Simulation summary

| Compound | Symmetry | Method | Result |
|---|---|---|---|
| CaMg$_{2}$AsN | #123 | r2SCAN | V$_{zz}$(N) -3.93 ×10²¹ V/m²; asymmetry parameter η of the N EFG tensor 0.00; magnitude of the N quadrupole coupling constant 1.94 MHz; N NQR frequency ν$_{NQR}$ (highest line) 1.46 MHz |
| Th3Ni2B2C3 | I4/mmm | r2SCAN | V$_{zz}$(Ni) 4.19 ×10²¹ V/m²; asymmetry parameter η of the Ni EFG tensor 0.00; magnitude of the Ni quadrupole coupling constant 16.4 MHz; Ni NQR frequency ν$_{NQR}$ (highest line) 8.20 MHz; V$_{zz}$(B) -1.39 ×10²¹ V/m²; asymmetry parameter η of the B EFG tensor 0.00 |
| BiSb$_{7}$ | #6 | r2SCAN+rVV10 | V$_{zz}$(Bi) 8.05 ×10²¹ V/m²; asymmetry parameter η of the Bi EFG tensor 0.72; magnitude of the Bi quadrupole coupling constant 82.2 MHz; Bi NQR frequency ν$_{NQR}$ (highest line) 13.1 MHz |
| Cs$_{2}$FeF$_{5}$ | #123 | r2SCAN+U | V$_{zz}$(Cs) 7.88 ×10²¹ V/m²; asymmetry parameter η of the Cs EFG tensor 0.57; magnitude of the Cs quadrupole coupling constant 0.653 MHz; Cs NQR frequency ν$_{NQR}$ (highest line) 0.135 MHz; V$_{zz}$(Fe) 7.36 ×10²¹ V/m²; asymmetry parameter η of the Fe EFG tensor 0.00 |
| Tl$_{2}$Ag$_{2}$PdO$_{6}$ | #12 | r2SCAN | V$_{zz}$(Tl) 24.3 ×10²¹ V/m²; asymmetry parameter η of the Tl EFG tensor 0.43; V$_{zz}$(Ag) -18.1 ×10²¹ V/m²; asymmetry parameter η of the Ag EFG tensor 0.22 |
| HfRhPd2 | P4/mmm | r2SCAN | V$_{zz}$(Pd) -6.65 ×10²¹ V/m²; asymmetry parameter η of the Pd EFG tensor 0.13; magnitude of the Pd quadrupole coupling constant 106 MHz; Pd NQR frequency ν$_{NQR}$ (highest line) 31.7 MHz |
| KScIn2Cl6 | R-3 | r2SCAN+rVV10 | V$_{zz}$(Cl) -3.57 ×10²¹ V/m²; asymmetry parameter η of the Cl EFG tensor 1; magnitude of the Cl quadrupole coupling constant 7.05 MHz; Cl NQR frequency ν$_{NQR}$ (highest line) 4.07 MHz |
| CaPt$_{3}$Si$_{2}$ | #12 | r2SCAN | V$_{zz}$(Ca) 1.17 ×10²¹ V/m²; asymmetry parameter η of the Ca EFG tensor 0.99; magnitude of the Ca quadrupole coupling constant 1.15 MHz; Ca NQR frequency ν$_{NQR}$ (highest line) 0.221 MHz |
| Sr$_{3}$Ca$_{4}$Au$_{4}$ | #71 | r2SCAN | V$_{zz}$(Ca) 0.65 ×10²¹ V/m²; asymmetry parameter η of the Ca EFG tensor 0.41; magnitude of the Ca quadrupole coupling constant 0.641 MHz; Ca NQR frequency ν$_{NQR}$ (highest line) 0.135 MHz |
| SrPuRuO$_{6}$ | #163 | r2SCAN+U | V$_{zz}$(Sr) -3.16 ×10²¹ V/m²; asymmetry parameter η of the Sr EFG tensor 0.09; magnitude of the Sr quadrupole coupling constant 23.3 MHz; Sr NQR frequency ν$_{NQR}$ (highest line) 3.88 MHz; V$_{zz}$(Ru) 0.94 ×10²¹ V/m²; asymmetry parameter η of the Ru EFG tensor 0.39 |
| Ag5BiSe6 | C2/m | r2SCAN | V$_{zz}$(Bi) -10.4 ×10²¹ V/m²; asymmetry parameter η of the Bi EFG tensor 0.19; magnitude of the Bi quadrupole coupling constant 106 MHz; Bi NQR frequency ν$_{NQR}$ (highest line) 17.7 MHz |
| K$_{2}$AtBr | #166 | r2SCAN+rVV10 | V$_{zz}$(K) 0.061 ×10²¹ V/m²; asymmetry parameter η of the K EFG tensor 0.00; magnitude of the K quadrupole coupling constant 0.088 MHz; K NQR frequency ν$_{NQR}$ (highest line) 0.044 MHz; V$_{zz}$(At) 10.4 ×10²¹ V/m²; asymmetry parameter η of the At EFG tensor 0.00 |
| Mn$_{2}$Pd$_{8}$Si | #71 | r2SCAN | V$_{zz}$(Mn) -0.79 ×10²¹ V/m²; asymmetry parameter η of the Mn EFG tensor 0.31; magnitude of the Mn quadrupole coupling constant 6.34 MHz; Mn NQR frequency ν$_{NQR}$ (highest line) 1.87 MHz; V$_{zz}$(Si) 4.15 ×10²¹ V/m²; asymmetry parameter η of the Si EFG tensor 0.26 |
| Hf$_{4}$CoZn$_{3}$ | #123 | r2SCAN | V$_{zz}$(Co) -1.82 ×10²¹ V/m²; asymmetry parameter η of the Co EFG tensor 0.00; magnitude of the Co quadrupole coupling constant 18.5 MHz; Co NQR frequency ν$_{NQR}$ (highest line) 3.96 MHz |
| KCuPuCl6 | P-1 | r2SCAN+U+rVV10 | V$_{zz}$(Cu) -5.69 ×10²¹ V/m²; asymmetry parameter η of the Cu EFG tensor 0.04; magnitude of the Cu quadrupole coupling constant 30.3 MHz; Cu NQR frequency ν$_{NQR}$ (highest line) 15.1 MHz |
| Cs$_{2}$TlScI$_{6}$ | #148 | r2SCAN+rVV10 | V$_{zz}$(Sc) 0.195 ×10²¹ V/m²; asymmetry parameter η of the Sc EFG tensor 0.00; magnitude of the Sc quadrupole coupling constant 1.04 MHz; Sc NQR frequency ν$_{NQR}$ (highest line) 0.222 MHz; V$_{zz}$(I) 22.0 ×10²¹ V/m²; asymmetry parameter η of the I EFG tensor 0.11 |
| Hf2Ni2AlBi | I-42d | r2SCAN | V$_{zz}$(Hf) 9.59 ×10²¹ V/m²; asymmetry parameter η of the Hf EFG tensor 0.97; magnitude of the Hf quadrupole coupling constant 781 MHz; Hf NQR frequency ν$_{NQR}$ (highest line) 150 MHz; V$_{zz}$(Ni) -4.98 ×10²¹ V/m²; asymmetry parameter η of the Ni EFG tensor 0.92 |
| CsInVBr$_{6}$ | #149 | r2SCAN+U+rVV10 | V$_{zz}$(Cs) -6.88 ×10²¹ V/m²; asymmetry parameter η of the Cs EFG tensor 0.00; magnitude of the Cs quadrupole coupling constant 0.571 MHz; Cs NQR frequency ν$_{NQR}$ (highest line) 0.122 MHz; V$_{zz}$(In) 0.48 ×10²¹ V/m²; asymmetry parameter η of the In EFG tensor 0.07 |
| Cs2LiInAs2 | Ibam | r2SCAN+rVV10 | V$_{zz}$(As) -13.0 ×10²¹ V/m²; asymmetry parameter η of the As EFG tensor 0.13; magnitude of the As quadrupole coupling constant 98.0 MHz; As NQR frequency ν$_{NQR}$ (highest line) 49.1 MHz |
| Sc$_{4}$RuIr$_{3}$ | #139 | r2SCAN | V$_{zz}$(Sc) 0.28 ×10²¹ V/m²; asymmetry parameter η of the Sc EFG tensor 0.84; magnitude of the Sc quadrupole coupling constant 1.49 MHz; Sc NQR frequency ν$_{NQR}$ (highest line) 0.294 MHz; V$_{zz}$(Ru) 0.65 ×10²¹ V/m²; asymmetry parameter η of the Ru EFG tensor 0.00 |
| KLi6RuO6 | R-3m | r2SCAN | V$_{zz}$(K) -2.51 ×10²¹ V/m²; asymmetry parameter η of the K EFG tensor 0.00; magnitude of the K quadrupole coupling constant 3.65 MHz; K NQR frequency ν$_{NQR}$ (highest line) 1.83 MHz; V$_{zz}$(Li) 0.21 ×10²¹ V/m²; asymmetry parameter η of the Li EFG tensor 0.41 |
| Nb$_{2}$Fe$_{3}$Cu | #194 | r2SCAN | V$_{zz}$(Nb) 1.93 ×10²¹ V/m²; asymmetry parameter η of the Nb EFG tensor 0.00; magnitude of the Nb quadrupole coupling constant 15.0 MHz; Nb NQR frequency ν$_{NQR}$ (highest line) 2.50 MHz; V$_{zz}$(Fe) -4.25 ×10²¹ V/m²; asymmetry parameter η of the Fe EFG tensor 0.09 |
| Pd$_{2}$Pt$_{5}$Al | #139 | r2SCAN | V$_{zz}$(Pd) 0.23 ×10²¹ V/m²; asymmetry parameter η of the Pd EFG tensor 0.00; magnitude of the Pd quadrupole coupling constant 3.71 MHz; Pd NQR frequency ν$_{NQR}$ (highest line) 1.11 MHz; V$_{zz}$(Al) -0.57 ×10²¹ V/m²; asymmetry parameter η of the Al EFG tensor 0.00 |
| BaPd$_{2}$Ga$_{3}$ | #63 | r2SCAN | V$_{zz}$(Ba) -10.8 ×10²¹ V/m²; asymmetry parameter η of the Ba EFG tensor 0.44; magnitude of the Ba quadrupole coupling constant 61.5 MHz; Ba NQR frequency ν$_{NQR}$ (highest line) 31.7 MHz; V$_{zz}$(Pd) -4.19 ×10²¹ V/m²; asymmetry parameter η of the Pd EFG tensor 0.60 |
| Hf$_{2}$ZrNi$_{4}$As$_{4}$ | #6 | r2SCAN | V$_{zz}$(Zr) 6.10 ×10²¹ V/m²; asymmetry parameter η of the Zr EFG tensor 0.98; magnitude of the Zr quadrupole coupling constant 25.9 MHz; Zr NQR frequency ν$_{NQR}$ (highest line) 6.88 MHz |
| EuGa$_{4}$ | #139 | r2SCAN | V$_{zz}$(Eu) 3.27 ×10²¹ V/m²; asymmetry parameter η of the Eu EFG tensor 0.00; magnitude of the Eu quadrupole coupling constant 71.4 MHz; Eu NQR frequency ν$_{NQR}$ (highest line) 21.4 MHz |
| MgZnBi | #12 | r2SCAN+rVV10 | V$_{zz}$(Mg) 1.07 ×10²¹ V/m²; asymmetry parameter η of the Mg EFG tensor 0.01; magnitude of the Mg quadrupole coupling constant 5.16 MHz; Mg NQR frequency ν$_{NQR}$ (highest line) 1.55 MHz; V$_{zz}$(Zn) 8.82 ×10²¹ V/m²; asymmetry parameter η of the Zn EFG tensor 0.30 |
| Mg$_{4}$RhIn$_{3}$ | #123 | r2SCAN | V$_{zz}$(Rh) 6.68 ×10²¹ V/m²; asymmetry parameter η of the Rh EFG tensor 0.00 |
| Au$_{2}$GeBr$_{6}$ | #15 | r2SCAN+rVV10 | V$_{zz}$(Ge) -0.34 ×10²¹ V/m²; asymmetry parameter η of the Ge EFG tensor 0.81; magnitude of the Ge quadrupole coupling constant 1.62 MHz; Ge NQR frequency ν$_{NQR}$ (highest line) 0.255 MHz |
| Mg$_{2}$MnTaN$_{4}$ | #10 | r2SCAN | V$_{zz}$(Mn) 3.49 ×10²¹ V/m²; asymmetry parameter η of the Mn EFG tensor 0.15; magnitude of the Mn quadrupole coupling constant 27.8 MHz; Mn NQR frequency ν$_{NQR}$ (highest line) 8.31 MHz; V$_{zz}$(Ta) -26.6 ×10²¹ V/m²; asymmetry parameter η of the Ta EFG tensor 0.01 |
| Am2O2Se | P-3m1 | r2SCAN | V$_{zz}$(O) -0.69 ×10²¹ V/m²; asymmetry parameter η of the O EFG tensor 0.00; magnitude of the O quadrupole coupling constant 0.428 MHz; O NQR frequency ν$_{NQR}$ (highest line) 0.128 MHz; V$_{zz}$(Se) 8.59 ×10²¹ V/m²; asymmetry parameter η of the Se EFG tensor 0.00 |
| A15 V3Si | Pm-3n | r2SCAN | V$_{zz}$(V) 2.81 ×10²¹ V/m²; asymmetry parameter η of the V EFG tensor 0.00; magnitude of the V quadrupole coupling constant 3.54 MHz; V NQR frequency ν$_{NQR}$ (highest line) 0.758 MHz; V$_{zz}$(Si) 0.00 ×10²¹ V/m² |